First-principles data

FeNiSn4 (space group P4/mcc) by r2SCAN → convex hull distance ΔE_hull 123 meV per atom, cohesive energy 3.67 eV/atom, D(EF) 0.31 per eV per atom, bare Sommerfeld coefficient 4.44 mJ/(mol K²), D_calc 8.58 g/cc, ΔEf with SOC 0.057 eV/atom
TiVCr (space group Cmcm) by r2SCAN → convex hull distance ΔE_hull 77 meV per atom, cohesive energy 4.21 eV/atom, D(EF) 1.07 per eV per atom, bare Sommerfeld coefficient 7.59 mJ/(mol K²), D_calc 5.85 g/cc
Co2Fe3Sn(PO4)6 (space group P1) by r²SCAN+U → convex hull distance ΔE_hull 46 meV per atom, D(EF) 0.23 per eV per atom, bare Sommerfeld coefficient 19.4 mJ/(mol K²), D_calc 3.70 g/cc, ΔEf with SOC -2.122 eV/atom
indium(I) fluoride (InF) (space group P4/nmm) by r²SCAN+rVV10 → convex hull distance ΔE_hull 23 meV per atom, cohesive energy 3.64 eV/atom, D(EF) 0.08 per eV per atom, bare Sommerfeld coefficient 0.36 mJ/(mol K²), D_calc 6.03 g/cc
La₄Ir₃Pd (space group Pmm2) by r2SCAN → convex hull distance ΔE_hull 31 meV per atom, cohesive energy 5.94 eV/atom, D(EF) 0.37 per eV per atom, bare Sommerfeld coefficient 6.96 mJ/(mol K²), D_calc 10.6 g/cc, ΔEf with SOC -0.763 eV/atom
Ba₇InBi₂O₂ (space group I4/mmm) by r²SCAN+rVV10 → convex hull distance ΔE_hull 13 meV per atom, cohesive energy 4.01 eV/atom, D(EF) 0.12 per eV per atom, bare Sommerfeld coefficient 3.5 mJ/(mol K²), D_calc 5.98 g/cc, ΔEf with SOC -1.588 eV/atom
Fe₃Zn₂₂ (space group C2/m) by r2SCAN → convex hull distance ΔE_hull 11 meV per atom, cohesive energy 1.86 eV/atom, D(EF) 0.26 per eV per atom, bare Sommerfeld coefficient 15.2 mJ/(mol K²), D_calc 7.63 g/cc
LaIrPN (space group P4/nmm) by r2SCAN → convex hull distance ΔE_hull 0.0 meV per atom, cohesive energy 6.10 eV/atom, D(EF) 0.21 per eV per atom, bare Sommerfeld coefficient 1.96 mJ/(mol K²), D_calc 9.83 g/cc, ΔEf with SOC -1.282 eV/atom
Ba₃Au₂Bi₂ (space group C2/m) by r²SCAN+rVV10 → convex hull distance ΔE_hull 78 meV per atom, cohesive energy 3.69 eV/atom, D(EF) 0.48 per eV per atom, bare Sommerfeld coefficient 7.98 mJ/(mol K²), D_calc 8.25 g/cc, ΔEf with SOC -0.913 eV/atom
LaPdAgZn (space group R3m) by r2SCAN → convex hull distance ΔE_hull 63 meV per atom, cohesive energy 3.60 eV/atom, D(EF) 0.53 per eV per atom, bare Sommerfeld coefficient 4.96 mJ/(mol K²), D_calc 8.04 g/cc
Y₃Sb₂Se (space group Immm) by r²SCAN+rVV10 → convex hull distance ΔE_hull 0.0 meV per atom, cohesive energy 5.19 eV/atom, D(EF) 0.28 per eV per atom, bare Sommerfeld coefficient 3.96 mJ/(mol K²), D_calc 5.91 g/cc, ΔEf with SOC -1.635 eV/atom
BaSrIn2 (space group Fm-3m) by r2SCAN → convex hull distance ΔE_hull 46 meV per atom, cohesive energy 2.68 eV/atom, D(EF) 0.57 per eV per atom, bare Sommerfeld coefficient 5.40 mJ/(mol K²), D_calc 5.22 g/cc
VPdPt₂ (space group I4/mmm) by r2SCAN → convex hull distance ΔE_hull 0.0 meV per atom, cohesive energy 5.52 eV/atom, D(EF) 0.67 per eV per atom, bare Sommerfeld coefficient 6.36 mJ/(mol K²), D_calc 15.57 g/cc, ΔEf with SOC -0.476 eV/atom
Mg₉ZnIn₂ (space group P4/mmm) by r2SCAN → convex hull distance ΔE_hull 24 meV per atom, cohesive energy 1.88 eV/atom, D(EF) 0.39 per eV per atom, bare Sommerfeld coefficient 11.0 mJ/(mol K²), D_calc 3.33 g/cc
NbMnB₄ (space group Pbam) by r2SCAN → convex hull distance ΔE_hull 126 meV per atom, cohesive energy 6.18 eV/atom, D(EF) 0.31 per eV per atom, bare Sommerfeld coefficient 4.32 mJ/(mol K²), D_calc 6.23 g/cc
Sc₃CuAl₃Si₂ (space group P6̄2m) by r2SCAN → convex hull distance ΔE_hull 0.0 meV per atom, cohesive energy 4.67 eV/atom, D(EF) 0.44 per eV per atom, bare Sommerfeld coefficient 9.27 mJ/(mol K²), D_calc 3.70 g/cc
La2Ga2Ge (space group C2/m) by r2SCAN → convex hull distance ΔE_hull 92 meV per atom, cohesive energy 4.27 eV/atom, D(EF) 0.55 per eV per atom, bare Sommerfeld coefficient 6.45 mJ/(mol K²), D_calc 6.41 g/cc
FePt6Zn (space group P4/mmm) by r2SCAN → convex hull distance ΔE_hull 0.0 meV per atom, cohesive energy 5.37 eV/atom, D(EF) 0.77 per eV per atom, bare Sommerfeld coefficient 14.56 mJ/(mol K²), D_calc 18.23 g/cc, ΔEf with SOC -0.321 eV/atom
Zr₃NiAl₂N (space group Fd3̄m) by r2SCAN → convex hull distance ΔE_hull 0.0 meV per atom, cohesive energy 5.87 eV/atom, D(EF) 0.27 per eV per atom, bare Sommerfeld coefficient 4.55 mJ/(mol K²), D_calc 6.12 g/cc
MgAu2 (space group I4/mmm) by r2SCAN → convex hull distance ΔE_hull 8 meV per atom, cohesive energy 3.32 eV/atom, D(EF) 0.29 per eV per atom, bare Sommerfeld coefficient 2.04 mJ/(mol K²), D_calc 13.17 g/cc, ΔEf with SOC -0.469 eV/atom
Y₃SnS₂ (space group Immm) by r2SCAN → convex hull distance ΔE_hull 55 meV per atom, cohesive energy 5.36 eV/atom, D(EF) 0.31 per eV per atom, bare Sommerfeld coefficient 4.44 mJ/(mol K²), D_calc 5.12 g/cc, ΔEf with SOC -1.775 eV/atom
SrMg₉Au₂ (space group I4₁/amd) by r2SCAN → convex hull distance ΔE_hull 16 meV per atom, cohesive energy 2.31 eV/atom, D(EF) 0.46 per eV per atom, bare Sommerfeld coefficient 13.0 mJ/(mol K²), D_calc 4.26 g/cc, ΔEf with SOC -0.316 eV/atom
PtAl₆Si₂ (space group P6̄2m) by r2SCAN → convex hull distance ΔE_hull 93 meV per atom, cohesive energy 4.30 eV/atom, D(EF) 0.23 per eV per atom, bare Sommerfeld coefficient 4.86 mJ/(mol K²), D_calc 4.74 g/cc, ΔEf with SOC -0.240 eV/atom
Fe6RhPt5 (space group Immm) by r2SCAN → convex hull distance ΔE_hull 16 meV per atom, cohesive energy 5.46 eV/atom, D(EF) 0.73 per eV per atom, bare Sommerfeld coefficient 20.8 mJ/(mol K²), D_calc 14.15 g/cc, ΔEf with SOC -0.295 eV/atom
ErFe₆Ge₆ (space group P6/mmm) by r2SCAN → convex hull distance ΔE_hull 0.0 meV per atom, D(EF) 0.40 per eV per atom, bare Sommerfeld coefficient 12.1 mJ/(mol K²), D_calc 8.45 g/cc, total magnetization excluding 4f moments 0.00 μB per formula unit
LaMgPbH (space group P4/nmm) by r2SCAN → convex hull distance ΔE_hull 0.0 meV per atom, cohesive energy 3.36 eV/atom, D(EF) 0.05 per eV per atom, bare Sommerfeld coefficient 0.44 mJ/(mol K²), D_calc 7.04 g/cc, ΔEf with SOC -0.677 eV/atom
Co2FeAl (space group P4/mmm) by r2SCAN → convex hull distance ΔE_hull 34 meV per atom, cohesive energy 4.79 eV/atom, D(EF) 0.22 per eV per atom, bare Sommerfeld coefficient 2.04 mJ/(mol K²), D_calc 7.30 g/cc
Lu₃Ga₅ (space group Pnma) by r2SCAN → convex hull distance ΔE_hull 0.0 meV per atom, cohesive energy 4.06 eV/atom, D(EF) 0.45 per eV per atom, bare Sommerfeld coefficient 8.40 mJ/(mol K²), D_calc 9.25 g/cc
CaLa₂YAs₄ (space group P2/m) by r²SCAN+rVV10 → convex hull distance ΔE_hull 87 meV per atom, cohesive energy 5.02 eV/atom, D(EF) 0.61 per eV per atom, bare Sommerfeld coefficient 11.44 mJ/(mol K²), D_calc 5.34 g/cc
LaCuGa₂Al₄ (space group P4/mmm) by r2SCAN → convex hull distance ΔE_hull 0.0 meV per atom, cohesive energy 3.93 eV/atom, D(EF) 0.24 per eV per atom, bare Sommerfeld coefficient 4.40 mJ/(mol K²), D_calc 5.05 g/cc
NpAm₂O₆ (space group P3̄m1) by r²SCAN+U → convex hull distance ΔE_hull 7 meV per atom, D(EF) 0.58 per eV per atom, bare Sommerfeld coefficient 12.24 mJ/(mol K²), D_calc 11.53 g/cc, density of states at the Fermi level with spin-orbit coupling 0.67 per eV per atom
Rh2Zn5 (space group Pbam) by r2SCAN → convex hull distance ΔE_hull 0.0 meV per atom, cohesive energy 3.02 eV/atom, D(EF) 0.33 per eV per atom, bare Sommerfeld coefficient 5.39 mJ/(mol K²), D_calc 8.71 g/cc